gallium aluminum arsenide Ga₇AlAs₈ in F4̄3m, C-on-As substitution, site 16e at 0.38 0.38 0.38, in the growth that favours it most
functional: r2SCAN with HSE06 band edges
formation energy with Fermi level at valence band top (charge 0): 2.08 eV
formation energy with Fermi level at valence band top (charge -1): 2.11 eV

Ag2CdZn3Ga2S8 in P1, N on S's site, site 1a at 0.85 0.82 0.74, in the growth that favours it most
functional: r2SCAN with HSE06 band edges
formation energy with Fermi level at valence band top (charge +1): 4.05 eV
formation energy with Fermi level at valence band top (charge 0): 3.34 eV
formation energy with Fermi level at valence band top (charge -1): 4.07 eV

orthorhombic aluminum molybdate, Al interstitial, in the growth that favours it most
functional: r2SCAN with HSE06 band edges
remark: further charges may be stable
formation energy with Fermi level at valence band top (charge +3): -4.82 eV
formation energy with Fermi level at valence band top (charge +2): -2.88 eV
formation energy with Fermi level at valence band top (charge +1): 1.03 eV
formation energy with Fermi level at valence band top (charge 0): 4.80 eV

bismuth indium sulfide BiInS₃ in Pnma, Pb-on-Bi substitution, in the growth that favours it most
functional: r2SCAN+rVV10 with HSE06 band edges
remark: further charges may be stable
formation energy with Fermi level at valence band top (charge +1): 0.73 eV
formation energy with Fermi level at valence band top (charge -1): 1.50 eV